Computed values

| crystal | space group | case | theory | remark | result |
|---|---|---|---|---|---|
| Ruddlesden-Popper Ba2ZrO4 | - | electron transport | r2SCAN + SOC | - | maximum power factor divided by relaxation time at 300 K 8.7 ×10¹⁰ W/(m K² s); maximum power factor divided by relaxation time at 600 K 17 ×10¹⁰ W/(m K² s); maximum power factor divided by relaxation time at 900 K 28 ×10¹⁰ W/(m K² s) |
| RbSc3F10 | Pmma | electrons | HSE06 + SOC | - | maximum power factor divided by relaxation time at 300 K 13 ×10¹⁰ W/(m K² s); maximum power factor divided by relaxation time at 600 K 27 ×10¹⁰ W/(m K² s); maximum power factor divided by relaxation time at 900 K 32 ×10¹⁰ W/(m K² s) |
| La6BO6N3 | Cmcm | electrons | r2SCAN + SOC | - | maximum power factor divided by relaxation time at 300 K 4.3 ×10¹⁰ W/(m K² s); maximum power factor divided by relaxation time at 600 K 9.2 ×10¹⁰ W/(m K² s); maximum power factor divided by relaxation time at 900 K 14 ×10¹⁰ W/(m K² s) |
| half-Heusler YPdBi | F-43m, no. 216 | p-type carriers | HSE06 + SOC | - | maximum PF/τ at 600 K with a Seebeck coefficient of at least 100 μV/K in magnitude 8.9 ×10¹⁰ W/(m K² s); maximum PF/τ at 900 K with a Seebeck coefficient of at least 100 μV/K in magnitude 15 ×10¹⁰ W/(m K² s) |
| K(HF)(H2PO4) | P2_1/c, no. 14 | p-type carriers | r2SCAN + SOC | The holes are so heavy that they may hop rather than move in bands, which the calculation assumes | maximum power factor divided by relaxation time at 900 K 6.2 ×10¹⁰ W/(m K² s) |
| ScInO3 | R-3, no. 148 | p-type carriers | r2SCAN + SOC | - | maximum power factor divided by relaxation time at 300 K 42 ×10¹⁰ W/(m K² s); maximum power factor divided by relaxation time at 600 K 51 ×10¹⁰ W/(m K² s); maximum power factor divided by relaxation time at 900 K 51 ×10¹⁰ W/(m K² s) |
| Sr3Zr2O7 | I4/mmm, no. 139 | electron transport | HSE06 + SOC | - | maximum PF/τ at 600 K with a Seebeck coefficient of at least 100 μV/K in magnitude 14 ×10¹⁰ W/(m K² s) |
| BaSr2S3 | P-3m1, no. 164 | p-type carriers | HSE06 + SOC | - | maximum power factor divided by relaxation time at 300 K 11 ×10¹⁰ W/(m K² s); maximum power factor divided by relaxation time at 900 K 55 ×10¹⁰ W/(m K² s) |
| BiAsSe3 | R3m | electrons | r2SCAN + SOC | The undoped crystal's own electrons and holes change the coefficient by 10 μV/K or more up to 10¹⁸ per cm³ at 600 K and up to 10¹⁹ at 900 K, and the second set's often at heavier doping and lower temperature too. Those values hang on the gap, and on giving electrons and holes the same relaxation time. r2SCAN usually makes a gap too narrow. HSE06 gives these bands a gap of 0.46 eV | maximum power factor divided by relaxation time at 600 K 18 ×10¹⁰ W/(m K² s); maximum power factor divided by relaxation time at 900 K 40 ×10¹⁰ W/(m K² s) |
| AgAuTeSe3 | P2_1/m, no. 11 | p-type carriers | HSE06 + SOC | - | maximum power factor divided by relaxation time at 300 K 4.9 ×10¹⁰ W/(m K² s); maximum power factor divided by relaxation time at 600 K 14 ×10¹⁰ W/(m K² s); maximum power factor divided by relaxation time at 900 K 25 ×10¹⁰ W/(m K² s) |
| Al2SbP | I-42d | holes | HSE06 + SOC | - | maximum power factor divided by relaxation time at 300 K 11 ×10¹⁰ W/(m K² s); maximum power factor divided by relaxation time at 600 K 36 ×10¹⁰ W/(m K² s); maximum power factor divided by relaxation time at 900 K 62 ×10¹⁰ W/(m K² s) |
| LaF3 | P6_3/mmc, no. 194 | p-type carriers | r2SCAN + SOC | - | maximum power factor divided by relaxation time at 300 K 13 ×10¹⁰ W/(m K² s); maximum power factor divided by relaxation time at 600 K 34 ×10¹⁰ W/(m K² s); maximum power factor divided by relaxation time at 900 K 49 ×10¹⁰ W/(m K² s) |
| C20H26O16Zn2 | P-1, no. 2 | electron transport | HSE06 + SOC | - | maximum power factor divided by relaxation time at 300 K 5.2 ×10¹⁰ W/(m K² s); maximum power factor divided by relaxation time at 600 K 5.5 ×10¹⁰ W/(m K² s); maximum power factor divided by relaxation time at 900 K 4.5 ×10¹⁰ W/(m K² s) |
| Ga8As7P | F-43m | electrons | r2SCAN + SOC | - | maximum power factor divided by relaxation time at 300 K 11 ×10¹⁰ W/(m K² s); maximum power factor divided by relaxation time at 600 K 34 ×10¹⁰ W/(m K² s); maximum power factor divided by relaxation time at 900 K 70 ×10¹⁰ W/(m K² s) |
| AgTaF6 | R-3 | holes | HSE06 + SOC | The holes are so heavy that they may hop rather than move in bands, which the calculation assumes | maximum power factor divided by relaxation time at 300 K 19 ×10¹⁰ W/(m K² s); maximum power factor divided by relaxation time at 600 K 16 ×10¹⁰ W/(m K² s); maximum power factor divided by relaxation time at 900 K 13 ×10¹⁰ W/(m K² s) |
| LaYCu2O4 | P-3m1, no. 164 | electron transport | r2SCAN + SOC | - | maximum power factor divided by relaxation time at 300 K 15 ×10¹⁰ W/(m K² s); maximum power factor divided by relaxation time at 600 K 32 ×10¹⁰ W/(m K² s); maximum power factor divided by relaxation time at 900 K 42 ×10¹⁰ W/(m K² s) |